Computed values

PET-MAD-S 1.6 (machine-learned potential) run on Cu4In3Bi (C2/c) finished: ΔHf = 0.04 eV atom⁻¹
GGA-PBEsol run on GaAlN2 (P3m1, No. 156), 2 + 2 superlattice finished: orientation-averaged phonon thermal conductivity at room temperature = 135.1 W m-1 K-1, phonon thermal conductivity perpendicular to the c-axis at room temperature = 162.9 W m-1 K-1, κph ∥ c at room temperature = 79.45 W m-1 K-1, average κL at room temperature (isotopically pure) = 144.8 W m-1 K-1
r²SCAN run on Sc3HfSiO16As3 (P-4m2, No. 115), neutral O monovacancy (V_O), O-rich finished: formation energy E_f = 2.51 eV
r²SCAN run on Hf3Ru2Zn (P4/mmm) finished: absorptive part ε2 of the interband dielectric function averaged from 800 to 2500 nm = 32
r²SCAN run on IrCo3 (R-3m, No. 166) finished: mass per unit volume = 12.87 g/cm3, cohesive energy per atom = 5.27 eV atom⁻¹, N(EF) = 0.85 per eV per atom
HSE run on Ga2AgLa2 (C2/m, No. 12), neutral B interstitial defect (B_i), 30-atom cell, from the pure elements (remark: doubtful: it includes the strain energy of another functional's geometry) finished: formation energy E_f = 1.29 eV
HSE run on OsCs3S4 (I4/mmm, No. 139) finished: largest on-site spin moment = 0.805 μB
r²SCAN run on Ir3TmB2(10-10) slab (P6/mmm, No. 191), B termination above 2 Ir finished: work function = 5.31 eV